Simulation summary

Task: estimate the r2SCAN+rVV10 result for monoclinic diarsenic trisulfide (As2S3) (space group P21/c).
Answer: E_exf 18.0 meV Å⁻², exfoliation energy per atom 88 meV/atom, monolayer ionization potential 6.15 eV and E_vac − E_CBM (monolayer) 3.60 eV

Q: What does r2SCAN+rVV10 give for Sb2TeS5 (space group Cmcm)?
A: The E_exf is 16.5 meV Å⁻², the exfoliation energy per atom is 68 meV/atom and the exfoliation energy relative to a lower-energy bulk stacking is 23.6 meV Å⁻².

Task: estimate the r2SCAN+U+rVV10 result for orthorhombic Mn3Sb2O4I4 (space group Cmce).
Answer: E_exf 14.6 meV Å⁻², exfoliation energy per atom 55 meV/atom and monolayer ionization potential 5.91 eV

Task: estimate the vdW-DF3-opt2 result for trigonal Bi2Ge2S5 (space group P-3m1).
Answer: E_exf 19.2 meV Å⁻², single-layer E_vac − E_VBM (E_vac − EF for a metal) 6.06 eV, net magnetic moment per unit area of a freestanding monolayer 0 μB per nm², calculated difference between the minimum direct gap and the fundamental band gap of the freestanding monolayer 0.11 eV and calculated band gap shift of the free-standing single layer relative to the bulk 0.21 eV

Q: What does r2SCAN+rVV10 give for Ti14V8SiCH3Se42 (space group P3)?
A: The E_exf is 13.1 meV Å⁻².

Task: estimate the r2SCAN+rVV10 result for monoclinic AgGaP2S6 (space group C2).
Answer: E_exf 16.8 meV Å⁻²

Q: What does r2SCAN+rVV10 give for orthorhombic lead titanium oxide (Pb3TiO5) (space group Pmm2)?
A: The E_exf is 59.4 meV Å⁻².

Task: estimate the r2SCAN+rVV10 result for orthorhombic barium manganese silicide (BaMnSi) (space group Cmcm).
Answer: E_exf 22.8 meV Å⁻², exfoliation energy per atom 70 meV/atom, exfoliation energy relative to a lower-energy bulk stacking 27.0 meV Å⁻², monolayer DOS at EF 0.26 per eV per atom and VB–CB overlap (monolayer) 0.12 eV